{"formula": "Hf₃ZrS₈", "sg": "R-3m, No. 166", "case": "+1.2% strain applied along the [1-100] axis", "xc": "SevenNet-l3i5+D3(BJ) (machine-learned potential)", "ΔE vs. the undeformed cell [meV/atom]": 1.129, "uniaxial tensile stress (negative in compression) [GPa]": 1.364}
{"formula": "Ge₃Se₄O₂", "sg": "P1, No. 1", "case": "biaxially strained by +2.4% in the (010) plane, cell otherwise fixed", "xc": "DFT-LDA", "ΔE vs. the undeformed cell [meV/atom]": 7.140, "mean in-plane normal stress in the tension-positive convention [GPa]": 2.038}
{"formula": "Mg₅S₄Te", "sg": "I-4m2, No. 119", "case": "-2% equibiaxial strain in (001)", "xc": "MACE-MPA-0 (machine-learned potential)", "ΔE vs. the undeformed cell [meV/atom]": 2.894, "mean in-plane normal stress in the tension-positive convention [GPa]": -0.946}
{"formula": "Cu₂CdGeS₂Te₂", "sg": "Fmm2, No. 42", "case": "-0.75% strain applied along the [001] axis", "xc": "GGA-PBEsol", "ΔE vs. the undeformed cell [meV/atom]": 0.185, "uniaxial tensile stress (negative in compression) [GPa]": -0.295}